formula; space group; theory; result
cubic KTaSe3; Pm-3m; DFT-PBE; "conventional cell volume 134.0 Å³; number of atoms in the cell 5"
monoclinic ordered Cd0.8Hg0.2S0.2Se0.2Te0.6; Cm; vdW-DF-cx; "conventional cell volume 617.4 Å³; number of atoms in the cell 20; volume per atom 30.87 Å³"
InAlN2; Cm; DFT-PBEsol; "conventional cell volume 307.9 Å³; number of formula units Z 6; volume per atom 12.83 Å³"
trigonal Po2Te; P3112; optB86b-vdW; unit cell volume (9 atoms) 322.1 Å³
tetragonal Sr2OPo; P4/nmm; DFT-PBEsol; volume of the unit cell (Z = 2) 218.5 Å³
Au2AgSn; P-6m2; MACE-MPA-0 (machine-learned potential); conventional cell volume (Z = 1) 90.64 Å³
orthorhombic Y2Hf3TiIr4; C222; DFT-PBEsol; "unit cell volume 412.2 Å³; number of formula units Z 2; volume per atom 20.61 Å³"
cubic Ni8N; Fm-3m; DFT-r2SCAN; "unit-cell volume (Z = 4) 365.2 Å³; volume per atom 10.14 Å³"
quaternary Heusler MnCoNiSn; F-43m; MS-PBEl; "volume of the unit cell (16 atoms) 219.7 Å³; volume per atom 13.73 Å³"
cubic CaSiSe3; Pm-3m; DFT-HSE06; "unit cell volume 115.7 Å³; number of atoms in the cell 5; volume per atom 23.15 Å³"
cubic BaAl2; Fd-3m; SevenNet-l3i5 (machine-learned potential); "unit cell volume 628.6 Å³; number of formula units Z 8"
trigonal Cs2PtC2; P-3m1; DFT-PBE; "volume of the unit cell (Z = 1) 150.9 Å³; volume per atom 30.18 Å³"
tetragonal Y4NiAl3; P4/mmm; DFT-r2SCAN; volume of the unit cell (8 atoms) 178.9 Å³
orthorhombic ordered HgS0.6Se0.2Te0.2; Imm2; DFT-r2SCAN; "volume of the conventional unit cell 570.0 Å³; number of atoms in the cell 20"
hexagonal AgCuSi; P-6m2; r²SCAN+D3(BJ); "cell volume V 42.89 Å³; number of atoms in the cell 3"
monoclinic CoNi3Ge2; P21/m; DFT-r2SCAN; "cell volume V 137.5 Å³; number of atoms in the cell 12"
HfZr2GeO8; Amm2; MACE-MPA-0 (machine-learned potential); "unit cell volume (24 atoms) 272.9 Å³; volume per atom 11.37 Å³"
monoclinic BaAuAgSnGe; C2; DFT-HSE06; "unit-cell volume 248.1 Å³; number of atoms in the cell 10; volume per atom 24.81 Å³"
monoclinic Ta2AgPd3; Pm; SevenNet-0 (machine-learned potential); cell volume (Z = 1) 98.47 Å³
monoclinic C5FeS5; C2/c; rVV10; "unit cell volume 976.6 Å³; number of formula units Z 4"
SrCaSb4; P-1; DFT-HSE06; "volume of the conventional unit cell 369.1 Å³; number of formula units Z 2; volume per atom 30.76 Å³"
tetragonal Nb4WSi3; I4/mcm; DFT-r2SCAN; "volume of the conventional unit cell 500.2 Å³; number of formula units Z 4"
tetragonal Hf2CuSb3; P-4m2; DFT-r2SCAN; conventional cell volume (6 atoms) 130.0 Å³
monoclinic KTlO; C2/m; DFT-HSE06; "unit-cell volume 287.4 Å³; number of atoms in the cell 12"